{"formula": "Ba2CuZn", "sg": "P6_3/mmc, hexagonal", "xc": "r2SCAN+rVV10", "remark": "metallic, and in good metals electrons carry most of the heat", "electronic part of the thermal conductivity (WF law, r2SCAN, 300 K) [W/m·K]": 15, "K/G": 3.56, "speed of sound (longitudinal) [km/s]": 2.21, "transverse wave speed cT [km/s]": 1.00, "average elastic wave velocity vm [km/s]": 1.13, "Debye characteristic temperature [K]": 101, "glass limit of κ_lat [W/m·K]": 0.21}